First-principles data

FeP₃N₆ (I-42d, tetragonal) was studied in r2SCAN+rVV10, where its volume of the unit cell (Z = 4) equals 434.0 Å³.
ZrSnSe₂Te₂ (C2/m, monoclinic) was studied in HSE06+D3(BJ), where its cell volume equals 313.8 Å³, its number of formula units Z equals 2 and its volume per atom equals 26.15 Å³.
Within r2SCAN+D4, Sb₂Te₃ (P4/nmm, tetragonal) is found to have a cell volume V (10 atoms) of 307.3 Å³.
Rb₂GeSb₂ (Ibam, orthorhombic) was studied in SevenNet-0+D3(BJ) (machine-learned potential), where its cell volume V (Z = 4) equals 788.5 Å³.
Cs₄BeGa₃Ti₃O₁₂(AsO₄) (P1, triclinic) was studied in hybrid DFT (HSE06), where its unit cell volume (28 atoms) equals 513.5 Å³.
Within r2SCAN+D4, HfMoO₄(TeO₃) (P-3, trigonal) is found to have a unit cell volume of 333.4 Å³, a number of formula units Z of 2 and a volume per atom of 16.67 Å³.
Within DFT (r2SCAN), KAlHf₂O₆ (P4/mmm, tetragonal) is found to have a conventional cell volume of 130.7 Å³, a number of atoms in the cell of 10 and a volume per atom of 13.07 Å³.
Within DFT (r2SCAN), Pr4CoNi (Pmc21) is found to have a unit cell volume (12 atoms) of 316.3 Å³.
Within hybrid DFT (HSE06), AgMg₂BO₄ (I-42m, tetragonal) is found to have a conventional cell volume (Z = 2) of 167.3 Å³.
Within hybrid DFT (HSE06), Ti₂CuAl₉ (P-3m1, trigonal) is found to have a unit cell volume of 185.7 Å³, a number of formula units Z of 1 and a volume per atom of 15.48 Å³.
Within hybrid DFT (HSE06), Ca₂Cu₂Sn (Cmmm, orthorhombic) is found to have a conventional cell volume of 229.2 Å³ and a number of formula units Z of 2.
LaEuTe₂ (R-3m, rhombohedral) was studied in r2SCAN+rVV10, where its cell volume (hexagonal axes, 12 atoms) equals 405.2 Å³.
Within r2SCAN+rVV10, PdInTe₄ (C2/m, monoclinic) is found to have a volume of the unit cell (Z = 2) of 328.0 Å³ and a volume per atom of 27.33 Å³.
Within rSCAN, cubic perovskite RbMgF₃ is found to have a cell volume of 66.38 Å³, a number of atoms in the cell of 5 and a volume per atom of 13.28 Å³.
Within SevenNet-l3i5 (machine-learned potential), LaLuAl₂O₆ (R32, rhombohedral) is found to have a cell volume V (hexagonal axes, 30 atoms) of 319.5 Å³ and a volume per atom of 10.65 Å³.
t-Te was studied in r2SCAN+D3(BJ), where its volume of the unit cell (3 atoms) equals 101.4 Å³.
Tl₄PbTe₃ (I4/mcm, tetragonal) was studied in DFT (PBEsol), where its volume of the conventional unit cell (32 atoms) equals 999.4 Å³ and its volume per atom equals 31.23 Å³.
Within DFT (r2SCAN), ZrTi₅N₆ (C2/m, monoclinic) is found to have a unit-cell volume (Z = 2) of 238.8 Å³.
Pt₆PbSb (P4/mmm, tetragonal) was studied in DFT (PBE), where its conventional cell volume equals 138.5 Å³ and its number of formula units Z equals 1.
Within r2SCAN+rVV10, KTiNbO₅ (Pnma, orthorhombic) is found to have a cell volume V (32 atoms) of 442.2 Å³.
fcc Zr was studied in PET-OMAD-S (machine-learned potential), where its volume of the unit cell equals 88.85 Å³, its number of atoms in the cell equals 4 and its volume per atom equals 22.21 Å³.
RbSbTeO6 (Imma) was studied in DFT (r2SCAN), where its cell volume V (36 atoms) equals 526.3 Å³.
Zr₂Nb₄C₃ (P-3m1, trigonal) was studied in DFT (PBE), where its cell volume V equals 135.8 Å³, its number of atoms in the cell equals 9 and its volume per atom equals 15.08 Å³.
Mg₃WN₄ (Pm, monoclinic) was studied in r2SCAN+rVV10, where its unit-cell volume equals 615.4 Å³ and its number of formula units Z equals 6.